Simulation summary

crystal; symmetry; system; method; remark; result
In₂SiTe; No. 122; n-type conduction; HSE06+SOC; -; "absolute Seebeck coefficient S(T = 600 K) at doping level N = 1e+18 cm⁻³ -272 μV/K; absolute Seebeck coefficient S(T = 600 K) at doping level N = 1e+19 cm⁻³ -146 μV/K; absolute Seebeck coefficient S(T = 600 K) at doping level N = 1e+20 cm⁻³ -139 μV/K"
Bi₂MgTe₄; No. 166; n-type conduction; r2SCAN+SOC; The undoped crystal's own electrons and holes change the coefficient by 10 μV/K or more up to 10¹⁹ per cm³ at 600 K and up to 10¹⁹ at 900 K, and the second set's often at heavier doping and lower temperature too. Those values hang on the gap, and on giving electrons and holes the same relaxation time. r2SCAN usually makes a gap too narrow. HSE06 gives these bands a gap of 0.32 eV; "absolute Seebeck coefficient S(T = 600 K) at doping level N = 1e+18 cm⁻³ -150 μV/K; absolute Seebeck coefficient S(T = 600 K) at doping level N = 1e+19 cm⁻³ -231 μV/K; absolute Seebeck coefficient S(T = 600 K) at doping level N = 1e+20 cm⁻³ -112 μV/K"
neighborite (sodium magnesium fluoride); -; positive charge carriers (holes); HSE06+SOC; The holes are so heavy that they may hop rather than move in bands, which the calculation assumes; "absolute Seebeck coefficient S(T = 600 K) at doping level N = 1e+18 cm⁻³ 937 μV/K; absolute Seebeck coefficient S(T = 600 K) at doping level N = 1e+19 cm⁻³ 739 μV/K; absolute Seebeck coefficient S(T = 600 K) at doping level N = 1e+20 cm⁻³ 540 μV/K; absolute Seebeck coefficient S(T = 600 K) at doping level N = 1e+21 cm⁻³ 342 μV/K"
hafnium diphosphide; No. 62; positive charge carriers (holes); HSE06+SOC; -; "absolute Seebeck coefficient S(T = 600 K) at doping level N = 1e+18 cm⁻³ 2 μV/K; absolute Seebeck coefficient S(T = 600 K) at doping level N = 1e+19 cm⁻³ 2 μV/K; absolute Seebeck coefficient S(T = 600 K) at doping level N = 1e+20 cm⁻³ 3 μV/K; absolute Seebeck coefficient S(T = 600 K) at doping level N = 1e+21 cm⁻³ 14 μV/K"
beta-Al2TiO5; Cmcm; holes; HSE06+SOC; -; "absolute Seebeck coefficient S(T = 600 K) at doping level N = 1e+18 cm⁻³ 624 μV/K; absolute Seebeck coefficient S(T = 600 K) at doping level N = 1e+19 cm⁻³ 427 μV/K; absolute Seebeck coefficient S(T = 600 K) at doping level N = 1e+20 cm⁻³ 239 μV/K; absolute Seebeck coefficient S(T = 600 K) at doping level N = 1e+21 cm⁻³ 115 μV/K"
BiScTeO₆; No. 163; positive charge carriers (holes); HSE06+SOC; -; "absolute Seebeck coefficient S(T = 600 K) at doping level N = 1e+18 cm⁻³ 536 μV/K; absolute Seebeck coefficient S(T = 600 K) at doping level N = 1e+19 cm⁻³ 341 μV/K; absolute Seebeck coefficient S(T = 600 K) at doping level N = 1e+20 cm⁻³ 175 μV/K; absolute Seebeck coefficient S(T = 600 K) at doping level N = 1e+21 cm⁻³ 88 μV/K"
Ba₉Ge₄O; No. 87; positive charge carriers (holes); r2SCAN+SOC; The undoped crystal's own electrons and holes change the coefficient by 10 μV/K or more up to 10¹⁸ per cm³ at 300 K, up to 10²⁰ at 600 K and up to 10²⁰ at 900 K, and the second set's often at heavier doping and lower temperature too. Those values, of which some even have their sign reversed, hang on the gap, and on giving electrons and holes the same relaxation time. r2SCAN usually makes a gap too narrow. HSE06 gives these bands a gap of 0.39 eV; "absolute Seebeck coefficient S(T = 600 K) at doping level N = 1e+18 cm⁻³ -190 μV/K; absolute Seebeck coefficient S(T = 600 K) at doping level N = 1e+19 cm⁻³ 83 μV/K; absolute Seebeck coefficient S(T = 600 K) at doping level N = 1e+20 cm⁻³ 302 μV/K; absolute Seebeck coefficient S(T = 600 K) at doping level N = 1e+21 cm⁻³ 134 μV/K"
tetradymite (Bi2Te2S); R-3m; holes; HSE06+SOC; -; "absolute Seebeck coefficient S(T = 600 K) at doping level N = 1e+19 cm⁻³ 275 μV/K; absolute Seebeck coefficient S(T = 600 K) at doping level N = 1e+20 cm⁻³ 190 μV/K; absolute Seebeck coefficient S(T = 600 K) at doping level N = 1e+21 cm⁻³ 73 μV/K"
CuGa2AsSe2; I-4m2; electrons; r2SCAN+SOC; The undoped crystal's own electrons and holes change the coefficient by 10 μV/K or more up to 10¹⁸ per cm³ at 600 K and up to 10¹⁹ at 900 K, and the second set's often at heavier doping and lower temperature too. Those values hang on the gap, and on giving electrons and holes the same relaxation time. r2SCAN usually makes a gap too narrow. HSE06 gives these bands a gap of 0.82 eV; "absolute Seebeck coefficient S(T = 600 K) at doping level N = 1e+18 cm⁻³ -131 μV/K; absolute Seebeck coefficient S(T = 600 K) at doping level N = 1e+19 cm⁻³ -103 μV/K"
Ba₂Ca₂As₂O; No. 139; positive charge carriers (holes); r2SCAN+SOC; The undoped crystal's own electrons and holes change the coefficient by 10 μV/K or more up to 10¹⁸ per cm³ at 900 K, and the second set's often at heavier doping and lower temperature too. Those values hang on the gap, and on giving electrons and holes the same relaxation time. r2SCAN usually makes a gap too narrow. HSE06 gives these bands a gap of 0.97 eV; "absolute Seebeck coefficient S(T = 600 K) at doping level N = 1e+18 cm⁻³ 485 μV/K; absolute Seebeck coefficient S(T = 600 K) at doping level N = 1e+19 cm⁻³ 293 μV/K; absolute Seebeck coefficient S(T = 600 K) at doping level N = 1e+20 cm⁻³ 134 μV/K; absolute Seebeck coefficient S(T = 600 K) at doping level N = 1e+21 cm⁻³ 62 μV/K"
MgAlO(PO4); P21/c; electrons; HSE06+SOC; -; "absolute Seebeck coefficient S(T = 600 K) at doping level N = 1e+18 cm⁻³ -492 μV/K; absolute Seebeck coefficient S(T = 600 K) at doping level N = 1e+19 cm⁻³ -296 μV/K; absolute Seebeck coefficient S(T = 600 K) at doping level N = 1e+20 cm⁻³ -123 μV/K"
β-boron oxide; -; positive charge carriers (holes); r2SCAN+SOC; -; "absolute Seebeck coefficient S(T = 600 K) at doping level N = 1e+18 cm⁻³ 833 μV/K; absolute Seebeck coefficient S(T = 600 K) at doping level N = 1e+19 cm⁻³ 635 μV/K; absolute Seebeck coefficient S(T = 600 K) at doping level N = 1e+20 cm⁻³ 437 μV/K; absolute Seebeck coefficient S(T = 600 K) at doping level N = 1e+21 cm⁻³ 242 μV/K"
Mo2Sb2O11; R-3m; electrons; r2SCAN+SOC; -; "absolute Seebeck coefficient S(T = 600 K) at doping level N = 1e+18 cm⁻³ -642 μV/K; absolute Seebeck coefficient S(T = 600 K) at doping level N = 1e+19 cm⁻³ -444 μV/K; absolute Seebeck coefficient S(T = 600 K) at doping level N = 1e+20 cm⁻³ -252 μV/K; absolute Seebeck coefficient S(T = 600 K) at doping level N = 1e+21 cm⁻³ -112 μV/K"
Mg2ScSbO6; R3; holes; r2SCAN+SOC; -; "absolute Seebeck coefficient S(T = 600 K) at doping level N = 1e+18 cm⁻³ 878 μV/K; absolute Seebeck coefficient S(T = 600 K) at doping level N = 1e+19 cm⁻³ 679 μV/K; absolute Seebeck coefficient S(T = 600 K) at doping level N = 1e+20 cm⁻³ 481 μV/K; absolute Seebeck coefficient S(T = 600 K) at doping level N = 1e+21 cm⁻³ 284 μV/K"
rubidium hydrosulfide; No. 11; positive charge carriers (holes); HSE06+SOC; -; "absolute Seebeck coefficient S(T = 600 K) at doping level N = 1e+18 cm⁻³ 711 μV/K; absolute Seebeck coefficient S(T = 600 K) at doping level N = 1e+19 cm⁻³ 513 μV/K; absolute Seebeck coefficient S(T = 600 K) at doping level N = 1e+20 cm⁻³ 321 μV/K; absolute Seebeck coefficient S(T = 600 K) at doping level N = 1e+21 cm⁻³ 155 μV/K"
BiCuSF₂; No. 63; n-type conduction; r2SCAN+SOC; -; "absolute Seebeck coefficient S(T = 600 K) at doping level N = 1e+18 cm⁻³ -531 μV/K; absolute Seebeck coefficient S(T = 600 K) at doping level N = 1e+19 cm⁻³ -335 μV/K; absolute Seebeck coefficient S(T = 600 K) at doping level N = 1e+20 cm⁻³ -158 μV/K; absolute Seebeck coefficient S(T = 600 K) at doping level N = 1e+21 cm⁻³ -71 μV/K"
K₂NaGaAs₂; No. 72; positive charge carriers (holes); r2SCAN+SOC; -; "absolute Seebeck coefficient S(T = 600 K) at doping level N = 1e+18 cm⁻³ 714 μV/K; absolute Seebeck coefficient S(T = 600 K) at doping level N = 1e+19 cm⁻³ 516 μV/K; absolute Seebeck coefficient S(T = 600 K) at doping level N = 1e+20 cm⁻³ 321 μV/K; absolute Seebeck coefficient S(T = 600 K) at doping level N = 1e+21 cm⁻³ 144 μV/K"
strontium metatantalate; No. 123; n-type conduction; r2SCAN+SOC; -; "absolute Seebeck coefficient S(T = 600 K) at doping level N = 1e+18 cm⁻³ -565 μV/K; absolute Seebeck coefficient S(T = 600 K) at doping level N = 1e+19 cm⁻³ -368 μV/K; absolute Seebeck coefficient S(T = 600 K) at doping level N = 1e+20 cm⁻³ -184 μV/K; absolute Seebeck coefficient S(T = 600 K) at doping level N = 1e+21 cm⁻³ -47 μV/K"
Ag2HgSnS4; I-42m; holes; r2SCAN+SOC; The undoped crystal's own electrons and holes change the coefficient by 10 μV/K or more up to 10¹⁹ per cm³ at 600 K and up to 10²⁰ at 900 K, and the second set's often at heavier doping and lower temperature too. Those values, of which some even have their sign reversed, hang on the gap, and on giving electrons and holes the same relaxation time. r2SCAN usually makes a gap too narrow. HSE06 gives these bands a gap of 0.96 eV; "absolute Seebeck coefficient S(T = 600 K) at doping level N = 1e+18 cm⁻³ -92 μV/K; absolute Seebeck coefficient S(T = 600 K) at doping level N = 1e+19 cm⁻³ 399 μV/K; absolute Seebeck coefficient S(T = 600 K) at doping level N = 1e+20 cm⁻³ 283 μV/K; absolute Seebeck coefficient S(T = 600 K) at doping level N = 1e+21 cm⁻³ 133 μV/K"
quartz-type germanium dioxide; -; n-type conduction; r2SCAN+SOC; -; "absolute Seebeck coefficient S(T = 600 K) at doping level N = 1e+18 cm⁻³ -471 μV/K; absolute Seebeck coefficient S(T = 600 K) at doping level N = 1e+19 cm⁻³ -277 μV/K; absolute Seebeck coefficient S(T = 600 K) at doping level N = 1e+20 cm⁻³ -109 μV/K"
ordered GaSe₀.₇₅S₀.₂₅; No. 186; positive charge carriers (holes); HSE06+SOC; -; "absolute Seebeck coefficient S(T = 600 K) at doping level N = 1e+18 cm⁻³ 554 μV/K; absolute Seebeck coefficient S(T = 600 K) at doping level N = 1e+19 cm⁻³ 356 μV/K; absolute Seebeck coefficient S(T = 600 K) at doping level N = 1e+20 cm⁻³ 160 μV/K"
LaOBr; P4/nmm; holes; r2SCAN+SOC; -; "absolute Seebeck coefficient S(T = 600 K) at doping level N = 1e+18 cm⁻³ 718 μV/K; absolute Seebeck coefficient S(T = 600 K) at doping level N = 1e+19 cm⁻³ 520 μV/K; absolute Seebeck coefficient S(T = 600 K) at doping level N = 1e+20 cm⁻³ 328 μV/K; absolute Seebeck coefficient S(T = 600 K) at doping level N = 1e+21 cm⁻³ 156 μV/K"
BaBi₂O₆; No. 162; positive charge carriers (holes); HSE06+SOC; -; "absolute Seebeck coefficient S(T = 600 K) at doping level N = 1e+18 cm⁻³ 865 μV/K; absolute Seebeck coefficient S(T = 600 K) at doping level N = 1e+19 cm⁻³ 666 μV/K; absolute Seebeck coefficient S(T = 600 K) at doping level N = 1e+20 cm⁻³ 468 μV/K; absolute Seebeck coefficient S(T = 600 K) at doping level N = 1e+21 cm⁻³ 272 μV/K"
CdCl2-type cadmium bromide; -; positive charge carriers (holes); r2SCAN+SOC; -; "absolute Seebeck coefficient S(T = 600 K) at doping level N = 1e+18 cm⁻³ 820 μV/K; absolute Seebeck coefficient S(T = 600 K) at doping level N = 1e+19 cm⁻³ 622 μV/K; absolute Seebeck coefficient S(T = 600 K) at doping level N = 1e+20 cm⁻³ 424 μV/K; absolute Seebeck coefficient S(T = 600 K) at doping level N = 1e+21 cm⁻³ 228 μV/K"
half-Heusler HfPdSn; F-43m; electrons; r2SCAN+SOC; The undoped crystal's own electrons and holes change the coefficient by 10 μV/K or more up to 10¹⁹ per cm³ at 600 K and up to 10²⁰ at 900 K, and the second set's often at heavier doping and lower temperature too. Those values hang on the gap, and on giving electrons and holes the same relaxation time. HSE06 gives these bands a gap of 0.57 eV; "absolute Seebeck coefficient S(T = 600 K) at doping level N = 1e+18 cm⁻³ -186 μV/K; absolute Seebeck coefficient S(T = 600 K) at doping level N = 1e+19 cm⁻³ -404 μV/K; absolute Seebeck coefficient S(T = 600 K) at doping level N = 1e+20 cm⁻³ -239 μV/K; absolute Seebeck coefficient S(T = 600 K) at doping level N = 1e+21 cm⁻³ -85 μV/K"
Rb₂H₇P₃O₉; No. 2; positive charge carriers (holes); r2SCAN+SOC; The holes are so heavy that they may hop rather than move in bands, which the calculation assumes; "absolute Seebeck coefficient S(T = 600 K) at doping level N = 1e+18 cm⁻³ 804 μV/K; absolute Seebeck coefficient S(T = 600 K) at doping level N = 1e+19 cm⁻³ 605 μV/K; absolute Seebeck coefficient S(T = 600 K) at doping level N = 1e+20 cm⁻³ 407 μV/K; absolute Seebeck coefficient S(T = 600 K) at doping level N = 1e+21 cm⁻³ 206 μV/K"
SrLaCuTe₂S; No. 63; positive charge carriers (holes); r2SCAN+SOC; The undoped crystal's own electrons and holes change the coefficient by 10 μV/K or more up to 10¹⁸ per cm³ at 900 K, and the second set's often at heavier doping and lower temperature too. Those values hang on the gap, and on giving electrons and holes the same relaxation time. r2SCAN usually makes a gap too narrow. HSE06 gives these bands a gap of 1.07 eV; "absolute Seebeck coefficient S(T = 600 K) at doping level N = 1e+18 cm⁻³ 594 μV/K; absolute Seebeck coefficient S(T = 600 K) at doping level N = 1e+19 cm⁻³ 399 μV/K; absolute Seebeck coefficient S(T = 600 K) at doping level N = 1e+20 cm⁻³ 218 μV/K; absolute Seebeck coefficient S(T = 600 K) at doping level N = 1e+21 cm⁻³ 87 μV/K"
SrZnOTe; P63mc; holes; HSE06+SOC; -; "absolute Seebeck coefficient S(T = 600 K) at doping level N = 1e+18 cm⁻³ 523 μV/K; absolute Seebeck coefficient S(T = 600 K) at doping level N = 1e+19 cm⁻³ 327 μV/K; absolute Seebeck coefficient S(T = 600 K) at doping level N = 1e+20 cm⁻³ 144 μV/K; absolute Seebeck coefficient S(T = 600 K) at doping level N = 1e+21 cm⁻³ 37 μV/K"
AgMgInSe₃; No. 8; positive charge carriers (holes); HSE06+SOC; -; "absolute Seebeck coefficient S(T = 600 K) at doping level N = 1e+18 cm⁻³ 644 μV/K; absolute Seebeck coefficient S(T = 600 K) at doping level N = 1e+19 cm⁻³ 445 μV/K; absolute Seebeck coefficient S(T = 600 K) at doping level N = 1e+20 cm⁻³ 248 μV/K; absolute Seebeck coefficient S(T = 600 K) at doping level N = 1e+21 cm⁻³ 72 μV/K"
Ca₃Ni₇B₂; No. 166; n-type conduction; HSE06+SOC; -; "absolute Seebeck coefficient S(T = 600 K) at doping level N = 1e+18 cm⁻³ -29 μV/K; absolute Seebeck coefficient S(T = 600 K) at doping level N = 1e+19 cm⁻³ -29 μV/K; absolute Seebeck coefficient S(T = 600 K) at doping level N = 1e+20 cm⁻³ -31 μV/K; absolute Seebeck coefficient S(T = 600 K) at doping level N = 1e+21 cm⁻³ -35 μV/K"
Ba₇In₂Se₆F₈; No. 12; positive charge carriers (holes); r2SCAN+SOC; -; "absolute Seebeck coefficient S(T = 600 K) at doping level N = 1e+18 cm⁻³ 629 μV/K; absolute Seebeck coefficient S(T = 600 K) at doping level N = 1e+19 cm⁻³ 431 μV/K; absolute Seebeck coefficient S(T = 600 K) at doping level N = 1e+20 cm⁻³ 237 μV/K; absolute Seebeck coefficient S(T = 600 K) at doping level N = 1e+21 cm⁻³ 87 μV/K"
TiGeO₄; No. 65; positive charge carriers (holes); HSE06+SOC; -; "absolute Seebeck coefficient S(T = 600 K) at doping level N = 1e+18 cm⁻³ 651 μV/K; absolute Seebeck coefficient S(T = 600 K) at doping level N = 1e+19 cm⁻³ 454 μV/K; absolute Seebeck coefficient S(T = 600 K) at doping level N = 1e+20 cm⁻³ 260 μV/K; absolute Seebeck coefficient S(T = 600 K) at doping level N = 1e+21 cm⁻³ 98 μV/K"